MnBaSe2 (P2_1/c, No. 14) (evaluated at temperature T = 300 K) was studied in r²SCAN+rVV10, where its cubic forces at classical thermal displacements percent of harmonic equals 22, its four phonon percent of heat carrying phonons scattering equals 9 and its tunnelling percent of conductivity equals 9.
Ti2O9P2 (P-1, No. 2) (evaluated at temperature T = 300 K) was studied in r2SCAN meta-GGA, where its cubic forces at classical thermal displacements percent of harmonic equals 14.
CrTeS (P3m1) (at 300 K) was studied in r²SCAN+rVV10, where its cubic forces at classical thermal displacements percent of harmonic equals 19, its four phonon percent of heat carrying phonons scattering equals 6 and its tunnelling percent of conductivity equals 1.
Within r2SCAN meta-GGA, sodium tetrasulfide (NaS2) (I-42d, No. 122) (evaluated at temperature T = 300 K) is found to have a cubic forces at classical thermal displacements percent of harmonic of 26, a four phonon percent of heat carrying phonons scattering of 20 and a tunnelling percent of conductivity of 50.
Within r²SCAN+U, NiAgF6 (P2_1/c, No. 14) (evaluated at temperature T = 600 K) is found to have a cubic forces at classical thermal displacements percent of harmonic of 29, a four phonon percent of heat carrying phonons scattering of 14 and a tunnelling percent of conductivity of 18.
barium gallate (BaGa2O4) (Cc, No. 9) (evaluated at temperature T = 600 K) was studied in r2SCAN meta-GGA, where its cubic forces at classical thermal displacements percent of harmonic equals 24, its four phonon percent of heat carrying phonons scattering equals 20 and its tunnelling percent of conductivity equals 23.
Within r2SCAN meta-GGA, AgSnO5P (C2/c, No. 15) (evaluated at temperature T = 600 K) is found to have a cubic forces at classical thermal displacements percent of harmonic of 20, a four phonon percent of heat carrying phonons scattering of 31 and a tunnelling percent of conductivity of 37.
Sr4CoNbO8 (Cmmm) (at 600 K) was studied in r²SCAN+U, where its cubic forces at classical thermal displacements percent of harmonic equals 20, its four phonon percent of heat carrying phonons scattering equals 15 and its tunnelling percent of conductivity equals 16.
Within r2SCAN meta-GGA, zinc hexafluorozirconate (ZnZrF6) (R-3, No. 148) (evaluated at temperature T = 300 K) is found to have a cubic forces at classical thermal displacements percent of harmonic of 21, a four phonon percent of heat carrying phonons scattering of 19 and a tunnelling percent of conductivity of 16.
MgFe2O4 (Cmcm) (at 300 K) was studied in r²SCAN+U, where its cubic forces at classical thermal displacements percent of harmonic equals 14, its four phonon percent of heat carrying phonons scattering equals 14 and its tunnelling percent of conductivity equals 16.
SnCrPdO6 (P4_2nm, No. 102) (evaluated at temperature T = 300 K) was studied in r2SCAN meta-GGA, where its cubic forces at classical thermal displacements percent of harmonic equals 14, its four phonon percent of heat carrying phonons scattering equals 3 and its tunnelling percent of conductivity equals 2.
ZrMgN2 (Pnma, No. 62) (evaluated at temperature T = 300 K) was studied in r2SCAN meta-GGA, where its cubic forces at classical thermal displacements percent of harmonic equals 13, its four phonon percent of heat carrying phonons scattering equals 3 and its tunnelling percent of conductivity equals 2.